DFT results

Formula & Symmetry & Method & Reflectance (λ = 450 nm) [%] & Reflectance (λ = 550 nm) [%] & Reflectance (λ = 633 nm) [%] & Reflectance (λ = 650 nm) [%] \\
\hline
Nb5Sn & Cmmm & r2SCAN & 51 & 55 & 61 & 61 \\
ZrNiPt2 & I4/mmm & r2SCAN & 55 & 50 & 48 & 48 \\
Ti3PdAl2C & Fd-3m & r2SCAN & 45 & 46 & 54 & 55 \\
Sn6V6Y & P6/mmm & r2SCAN & 42 & 45 & 47 & 48 \\
Pt3Ge & Cmcm & r2SCAN & 53 & 57 & 58 & 58 \\
Pd12Y4Si & Im-3m & r2SCAN & 55 & 54 & 52 & 51 \\
BiSr & P63/mmc & r2SCAN+rVV10 & 44 & 41 & 36 & 43 \\
AuSb2 & Cmcm & r2SCAN+rVV10 & 83 & 86 & 86 & 86 \\
Ag2Pd5Hf & I4/mmm & r2SCAN & 63 & 59 & 57 & 57 \\
Cu2RhFe & I-4m2 & r2SCAN & 64 & 58 & 60 & 61 \\
InZn2Rh4Fe & P4/mmm & r2SCAN & 58 & 57 & 56 & 56 \\
Bi3Rh2Mg8 & Cmmm & r2SCAN & 50 & 56 & 57 & 57 \\
Zn15Au2Hf2 & R-3m & r2SCAN & 55 & 52 & 56 & 56 \\
VCr2Ru & F-43m & r2SCAN & 59 & 60 & 62 & 62 \\
Ru4CrNb5 & P4/mmm & r2SCAN & 59 & 60 & 61 & 60 \\
SnTe5 & P2/m & r2SCAN+rVV10 & 76 & 76 & 71 & 70 \\
Sn2PbPo3 & Immm & r2SCAN+rVV10 & 82 & 79 & 79 & 79 \\
Bi3PdBa2 & Pmm2 & r2SCAN+rVV10 & 45 & 46 & 45 & 45 \\
GaAu3La2 & Pmm2 & r2SCAN & 44 & 52 & 59 & 60 \\
GaLa2P & Cmcm & r2SCAN+rVV10 & 38 & 40 & 37 & 37 \\
Ni4MgAs2 & P42/mnm & r2SCAN & 45 & 48 & 54 & 55 \\
W2Mo9 & C2/m & r2SCAN & 60 & 58 & 59 & 58 \\
YbBe2Si2 & P4/nmm & r2SCAN & 45 & 49 & 54 & 54 \\
RuAg2O4 & C2/m & r2SCAN & 27 & 40 & 39 & 39 \\